Computed values

MS2 predicts that RbAlAsH in P3m1 has a cell volume V (4 atoms) of 92.33 Å³.

r2SCAN meta-GGA predicts that In5C3 in No. 14 has a cell volume V of 1327 Å³ and a number of formula units Z of 8.

r2SCAN+U gives V2SiO5 in No. 2 a cell volume V of 334.1 Å³ and a number of formula units Z of 4.

DFT (PBE) predicts that Li2InAlS4 in No. 82 has a cell volume V of 348.7 Å³, a number of formula units Z of 2 and a volume per atom of 21.80 Å³.

r2SCAN meta-GGA gives zinc-blende gallium(III) antimonide a cell volume V (8 atoms) of 230.6 Å³.

r2SCAN+rVV10 predicts that niobium(IV) telluride in No. 194 has a cell volume V (6 atoms) of 166.9 Å³ and a volume per atom of 27.81 Å³.

HSE06+D3(BJ) gives In4SSe3Te2 in No. 160 a cell volume V (hexagonal axes) of 758.0 Å³ and a number of formula units Z of 3.

r2SCAN meta-GGA gives ScGa3Al2 in No. 164 a cell volume V (Z = 6) of 601.6 Å³ and a volume per atom of 16.71 Å³.

HSE06 hybrid DFT gives Rb2PtI4Cl2 in No. 139 a cell volume V of 699.1 Å³ and a number of atoms in the cell of 18.

r2SCAN+U gives U2AmO6 in No. 3 a cell volume V of 243.2 Å³, a number of formula units Z of 2 and a volume per atom of 13.51 Å³.

r2SCAN meta-GGA gives Nb2HgC in No. 164 a cell volume V (Z = 2) of 126.7 Å³.

r2SCAN meta-GGA gives CsPbSb in P3m1 a cell volume V (3 atoms) of 130.4 Å³.

r2SCAN meta-GGA gives Li2Ni7Si3 in I4/mmm a cell volume V of 248.4 Å³ and a number of formula units Z of 2.

r2SCAN+rVV10 predicts that K2AgMgBr5 in No. 36 has a cell volume V (36 atoms) of 1045 Å³ and a volume per atom of 29.02 Å³.

r2SCAN-L predicts that K2Na2SnO4 in C2/m has a cell volume V (18 atoms) of 286.9 Å³ and a volume per atom of 15.94 Å³.

rev-vdW-DF2 gives PbGe3STe2Se in Pm a cell volume V of 212.1 Å³, a number of atoms in the cell of 8 and a volume per atom of 26.52 Å³.

r2SCAN0 gives disodium hexatitanate in No. 12 a cell volume V (Z = 2) of 502.3 Å³ and a volume per atom of 11.96 Å³.

r2SCAN+rVV10 gives Ta3BN in No. 63 a cell volume V (20 atoms) of 249.0 Å³.

DFT (PBE) predicts that SrPbTi2O6 in No. 123 has a cell volume V (10 atoms) of 123.5 Å³.

SevenNet-0 (machine-learned potential) gives RbSbV2O6 in I-42m a cell volume V of 240.0 Å³ and a number of formula units Z of 2.

DFT (PBE) gives Rb2HfF6 in P-3m1 a cell volume V (9 atoms) of 167.6 Å³.

SCAN+rVV10 gives C18H4Cl4As4S4 in No. 2 a cell volume V of 534.8 Å³ and a number of atoms in the cell of 34.

r2SCAN meta-GGA gives antifluorite dilithium sulfide in No. 225 a cell volume V of 184.2 Å³, a number of atoms in the cell of 12 and a volume per atom of 15.35 Å³.

r2SCAN meta-GGA gives Rb2Re3Se6 in No. 15 a cell volume V (88 atoms) of 2277 Å³.